Computed values

Task: estimate the DFT (r2SCAN) result for Zn3Al [P4/mmm, no. 123].
Answer: cell volume (4 atoms) 59.36 Å³ and volume per atom 14.84 Å³

Q: What does revPBE+D3 give for Tl2Te3 [Cc] (remark: D3 may have made this false)?
A: The cell volume is 719.2 Å³ and the number of formula units Z is 4.

Task: estimate the r2SCAN+rVV10 result for C20H40Ag2N2O6S8 [P-1, no. 2].
Answer: volume of the conventional unit cell 743.3 Å³, number of atoms in the cell 78 and volume per atom 9.530 Å³

Task: estimate the DFT (r2SCAN) result for LaYRu4Si4 [Cmmm, no. 65].
Answer: unit cell volume 343.6 Å³, number of atoms in the cell 20 and volume per atom 17.18 Å³

Q: What does PET-OMAD-S (machine-learned potential) give for Ge2As2STe4 [Cm, no. 8]?
A: The unit cell volume is 469.8 Å³ and the number of formula units Z is 2.

Task: estimate the DFT-PBE result for SmMnCu4Ga [Pnma, no. 62].
Answer: cell volume (Z = 4) 435.7 Å³

Task: estimate the PET-OMAD-S (machine-learned potential) result for Ta6AlGeC4 [P-6m2].
Answer: cell volume V 155.8 Å³ and number of atoms in the cell 12

Q: What does PET-MAD-S 1.6 (machine-learned potential) give for HfRhGe [P-62m, no. 189]?
A: The unit-cell volume is 146.3 Å³ and the number of formula units Z is 3.

Task: estimate the r2SCAN+U+rVV10 result for RbGeVI6 [P312, no. 149].
Answer: volume of the unit cell 376.2 Å³ and number of atoms in the cell 9

Task: estimate the DFT (r2SCAN) result for Ba3Zn4Sn4 [Immm].
Answer: cell volume V 634.7 Å³ and number of formula units Z 2

Task: estimate the PET-MAD-S 1.6 (machine-learned potential) result for PtPbSe [Pca2_1, no. 29].
Answer: cell volume (12 atoms) 267.3 Å³

Task: estimate the DFT-PBEsol result for CaSnS2 [R-3m, no. 166].
Answer: unit cell volume (hexagonal axes, Z = 3) 282.1 Å³ and volume per atom 23.51 Å³

Q: What does PBE0 give for downeyite (selenium dioxide)?
A: The unit cell volume (Z = 8) is 374.4 Å³.

Q: What does DFT-PBE give for Mg3CdZn2S6 [P3m1]?
A: The conventional cell volume is 270.8 Å³ and the number of formula units Z is 1.

Task: estimate the DFT (r2SCAN) result for NaGd2CuS4 [Cmcm, no. 63].
Answer: unit cell volume (Z = 4) 710.1 Å³ and volume per atom 22.19 Å³

Q: What does CHGNet 0.3.0 (machine-learned potential) give for anti-NiAs-type niobium nitride?
A: The unit cell volume is 43.43 Å³ and the number of formula units Z is 2.

Task: estimate the r2SCAN+rVV10 result for CsRbPb2Br6 [I-42m, no. 121].
Answer: unit-cell volume (20 atoms) 775.6 Å³

Q: What does GAM give for NbIr3 [P6_3/mmc, no. 194]?
A: The volume of the conventional unit cell is 119.4 Å³ and the number of formula units Z is 2.

Task: estimate the DFT (r2SCAN) result for NiFe3Co3 [Fmm2].
Answer: volume of the unit cell (28 atoms) 315.0 Å³

Task: estimate the DFT-PBEsol result for HfZrN2F2 [P-4m2].
Answer: unit cell volume (6 atoms) 67.40 Å³ and volume per atom 11.23 Å³

Task: estimate the DFT (r2SCAN) result for ZrNbSi [I4/mmm].
Answer: unit-cell volume 217.4 Å³ and number of formula units Z 4

Q: What does HSE06+D3 give for AuSbS2 [Pm, no. 6]?
A: The unit cell volume (4 atoms) is 111.6 Å³ and the volume per atom is 27.91 Å³.

Q: What does DFT (r2SCAN) give for AlHfO2(BO3) [C2/c, no. 15]?
A: The cell volume (64 atoms) is 613.1 Å³.

Q: What does rVV10 give for In4S3SeTe2 [R3m, no. 160]?
A: The unit-cell volume (hexagonal axes) is 798.4 Å³ and the number of formula units Z is 3.

Task: estimate the EAM (force field) result for W2Cu5Pt7Ni2 [I-42m, no. 121] (remark: doubtful: it relaxed to a cell whose proportions differ from the given one's by over 8%).
Answer: cell volume V 431.5 Å³, number of formula units Z 2 and volume per atom 13.48 Å³

Q: What does PET-MAD-S 1.6+D3(BJ) (machine-learned potential) give for Ba2HFBr2 [P-4m2, no. 115]?
A: The unit cell volume is 149.8 Å³, the number of formula units Z is 1 and the volume per atom is 24.96 Å³.

Task: estimate the DFT (r2SCAN) result for HfSnO4 [I-4m2].
Answer: cell volume V 165.9 Å³, number of atoms in the cell 12 and volume per atom 13.83 Å³

Q: What does r2SCAN+rVV10 give for Rb2PaNpSe4 [P2/m, no. 10]?
A: The cell volume (Z = 1) is 249.0 Å³ and the volume per atom is 31.12 Å³.

Q: What does r2SCAN+rVV10 give for TlSrFCl2 [P2_1/m, no. 11]?
A: The conventional cell volume (10 atoms) is 272.1 Å³ and the volume per atom is 27.21 Å³.

Q: What does r2SCAN+rVV10 give for CdSiAsP [I2_12_12_1, no. 24]?
A: The volume of the conventional unit cell (Z = 4) is 357.0 Å³.

Q: What does PET-OMat-S (machine-learned potential) give for SrCa2In2As4 [C2/m, no. 12]?
A: The cell volume (18 atoms) is 537.2 Å³.

Q: What does r2SCAN+rVV10 give for Ba(OH)2·H2O [Pm, no. 6]?
A: The cell volume (Z = 1) is 84.48 Å³ and the volume per atom is 10.56 Å³.